Calculations on Ba3 Bi2 In1 O9 (P-3m1) with r²SCAN yield an ε2^inter(3 eV) of 1.3 and an ε2^inter(5 eV) of 1.4. With r²SCAN, we obtain for N2 O1 Re1 Sr1 (P1) an atomic volume of 12 Å^3/atom. Calculations on Mn1 O6 W1 Zn2 (P2_1/c) with r²SCAN+U yield a me* of 2.00 m0. With SevenNet-l3i5 (machine-learned potential), we obtain for Ag substituting for Mo in gamma-MoC (P-6m2) (1 in 18) an energy of substitution of 5.6 eV. With r²SCAN, we obtain for HoMnGe (Pnma) a Ge quadrupolar coupling constant CQ (absolute value) of 24.1 MHz and a frequency of the uppermost Ge NQR line of 4.00 MHz. Calculations on Ba6 In1 O32 Y17 (Pm) with r²SCAN+rVV10 yield a formation energy per atom of -3.6 eV/atom. Calculations on Ag1 Ga2 La2 (C2/m) with r²SCAN yield a mean Bader charge on lanthanum atoms of 1.36 e, a mean Bader charge on silver atoms of -0.84 e and a mean Bader charge on gallium atoms of -0.94 e. Calculations on tetragonal tungsten bronze Ba3ZrNb4O15 with r²SCAN shifted to the HSE06 gap yield a refractive index at 589 nm (E ⊥ c) of 2.21 and a nc(589 nm) of 2.20. With r²SCAN, we obtain for Ba1 Ca1 Mn1 S3 (Pnma) a me* of 0.71 m0. Calculations on Cs2PdH2 (I4/mmm) with DFT-LDA yield an atomic volume of 24 Å^3/atom. With r²SCAN, we obtain for zinc-blende ZnSe (F-43m) (+1% uniaxial strain along [110], other dimensions held) a mean NN distance of 2.459 Å, a shortest Se nearest-neighbour distance of 2.459 Å and a longest Se bond length in the first coordination shell of 2.464 Å. With r²SCAN, we obtain for Mn2 Pd6 Sn1 (P-1) an occupation n_5p per Sn atom of 2.7 and an occupied Sn 5p band center relative to the Fermi level of -4.11 eV. With r²SCAN, we obtain for Ra2MgRuO6 (Fm-3m) (remark: With all its spins parallel, the crystal lies 17 meV per spin above this order in r2SCAN, which is far more than in the model. So its spins don't follow the model, and none of these values can be relied on) a mean Ru spin magnetic moment including the spin polarization it induces of 1.89 μB. Calculations on Y3ScAs4 (P2/c) with HSE yield a calculated band-gap energy of 0.0 eV. With r²SCAN + SOC, we obtain for conduction electrons in Mg2 Se1 Te1 (Cm) a largest ratio of power factor to scattering time at 300 K with a thermopower of at least 100 μV/K in magnitude of 1.9 ×10¹⁰ W/(m K² s), a largest ratio of power factor to scattering time at 600 K with a thermopower of at least 100 μV/K in magnitude of 11 ×10¹⁰ W/(m K² s) and a largest ratio of power factor to scattering time at 900 K with a thermopower of at least 100 μV/K in magnitude of 32 ×10¹⁰ W/(m K² s). With r²SCAN, we obtain for Eu2IrH5 (I4mm) a me* of 1.00 m0.